Task: estimate the DFT (r2SCAN) result for SrSn3 [P4mm].
Answer: CIELAB lightness L* 84, a* (CIELAB colour) -1, CIELAB b* -3 and chroma (C*_ab) 3

Q: What does hybrid DFT (HSE06) give for IrIn6Se2S [P1] (remark: doubtful: it includes the strain energy of another functional's geometry)?
A: The formation energy from the elements is -0.37 eV/atom.

Task: estimate the DFT-PBEsol result for MgAl2TiO6 [P-3m1, trigonal].
Answer: formation energy from the elements -2.91 eV/atom

Q: What does DFT (r2SCAN) give for Nb2W3Mo4 [P-3m1, trigonal]?
A: The optical reflectivity R at 450 nm is 57 %, the optical reflectivity R at 550 nm is 56 %, the optical reflectivity R at 633 nm is 60 % and the optical reflectivity R at 650 nm is 60 %.

Task: estimate the DFT (r2SCAN) result for Y8P3NTe4 [R-3m, rhombohedral].
Answer: DOS at E_F with SOC 0.36 per eV per atom

Q: What does r2SCAN+SOC give for InGa2N3 [Cc] (remark: The undoped crystal's own electrons and holes change the coefficient by 10 μV/K or more up to 10¹⁸ per cm³ at 900 K, and the second set's often at heavier doping and lower temperature too. Those values hang on the gap, and on giving electrons and holes the same relaxation time. r2SCAN usually makes a gap too narrow. HSE06 gives these bands a gap of 1.92 eV)?
A: The intrinsic σ/τ at 900 K is 0.0071 ×10¹⁸ per Ω m s.

Task: estimate the r2SCAN+rVV10 result for 1T-zirconium disulphide.
Answer: NN Zr–S separation 2.57 Å

Q: What does DFT (r2SCAN) give for Y3Zr4 [P63/m, hexagonal]?
A: The interband contribution to ε_2 at 0.5 eV is 71, the interband contribution to ε_2 at 0.75 eV is 51, the interband contribution to ε_2 at 1 eV is 39, the interband contribution to ε_2 at 1.25 eV is 31, the interband contribution to ε_2 at 1.5 eV is 29 and the interband contribution to ε_2 at 2 eV is 24.

Q: What does DFT (r2SCAN) give for a gallium dopant on a niobium site (GaNb) (site 3 of 3) in BaNb7O9 [P4/mmm, tetragonal] (substituted fraction x = 1/14)?
A: The density of electronic states g(E) within roughly 0.4 eV on either side of the Fermi level is 0.231 states/eV per atom.

Task: estimate the DFT (r2SCAN) result for Al10Si2O19 [Pm, monoclinic] (remark: without LO-TO splitting).
Answer: highest phonon wavenumber at q = 0 (without LO–TO splitting) 1074 1/cm

Q: What does DFT (r2SCAN) give for Pd6PtCu [P4/mmm, tetragonal]?
A: The small-sphere absorption in water over the 400–700 nm range is 15 μm²/μm³ and the small-sphere absorption in water over the 700–1350 nm range is 2.8 μm²/μm³.

Measurements on Ta2Al (P42/mnm) find a = 9.828, c = 5.232 Å (Nb2Al type).
Task: estimate the BLYP result for sigma-Ta2Al [P42/mnm].
Answer: a 10.036 Å and c 5.271 Å

Q: What does MACE-MPA-0 (machine-learned potential) give for Sc5Ga3 [P4/mmm, tetragonal] (remark: doubtful: it relaxed to a cell whose proportions differ from the given one's by over 8%)?
A: The elastic stiffness c44 is 59.42 GPa, the Voigt-Reuss-Hill Poisson ratio ν_VRH is 0.351, the longitudinal wave speed c_L in a polycrystal is 4.757 km/s, the polycrystalline shear wave velocity is 2.282 km/s and the Debye characteristic temperature from elastic data is 278.0 K.

Task: estimate the DFT (r2SCAN) result for Sr2Ni2ZrS5 [C2/m, monoclinic] (temp. 300 K).
Answer: 3rd-order/2nd-order force ratio in percent for thermal displacements with classical statistics 24, percentage contribution of four-phonon processes to the scattering of heat-carrying phonons 12 and coherences' conductivity κ_C as a percentage of total lattice thermal conductivity 8

Experiment gives ZrN (Fm-3m) a shear modulus of 160 GPa. Experiment gives ZrN (fcc, Fm-3m) a Young's modulus of 510 GPa.
Task: estimate the DFT (r2SCAN) result for ZrN (zirconium(III) nitride) [P63/mmc, hexagonal].
Answer: shear modulus 175 GPa and tensile modulus 427 GPa

Q: What does r2SCAN+SOC give for YbCd2Sb2 [P-3m1] (remark: The undoped crystal's own electrons and holes change the coefficient by 10 μV/K or more up to 10²¹ per cm³ at 300 K, up to 10²¹ at 600 K and up to 10²¹ at 900 K, and the second set's often at heavier doping and lower temperature too. Those values, of which some even have their sign reversed, hang on the overlap, and on giving electrons and holes the same relaxation time. r2SCAN can close a real gap)?
A: The intrinsic σ/τ at 300 K is 49 ×10¹⁸ per Ω m s, the intrinsic σ/τ at 600 K is 80 ×10¹⁸ per Ω m s and the intrinsic σ/τ at 900 K is 110 ×10¹⁸ per Ω m s.

Q: What does DFT (r2SCAN) give for GdBi2AuO6 [P2/m, monoclinic]?
A: The magnetic moment per atom is 0.00 μ_B/atom.

Task: estimate the r2SCAN+rVV10 result for Nb5B6(010) (Cmmm) grown on PrHg(110) (Pm-3m).
Answer: work of interfacial separation 3.14 J/m2, shortest interatomic distance across the interface 2.85 Å and contact potential difference (CPD) 0.72 eV

Task: estimate the DFT (r2SCAN) result for TiMnH [P4/nmm, tetragonal].
Answer: bulk elastic modulus 100 GPa

Task: estimate the r2SCAN+D3(BJ)-ATM result for BaCu2SiSe2Te2 [C2].
Answer: electron band mass 0.47 m_0

Task: estimate the r2SCAN+rVV10 with HSE06 band edges result for TiO2(100) (P42/mnm) on an AlTaO4(010) (Pbcn) substrate.
Answer: band offset VBM(TiO2) − VBM(AlTaO4) 0.0985 eV and band offset CBM(TiO2) − CBM(AlTaO4) -1.51 eV

Q: What does r2SCAN+rVV10 give for TiGeSe3 [P-1, triclinic]?
A: The second-order elastic constant C11 is 116 GPa, the second-order elastic constant C12 is 32.5 GPa, the second-order elastic constant C13 is 12.8 GPa, the second-order elastic constant C22 is 113 GPa, the second-order elastic constant C23 is 13.1 GPa and the second-order elastic constant C33 is 36.5 GPa.

Q: What does DFT (r2SCAN) give for Y3MoN5 [P4/nmm, tetragonal]?
A: The cell volume per atom is 15.3 Å³ per atom.

Q: What does hybrid DFT (HSE06) give for C10H13AgO2S2 [P-1, triclinic]?
A: The calculated lowest direct bandgap is 3.75 eV and the calculated E_g (with SOC) is 3.74 eV.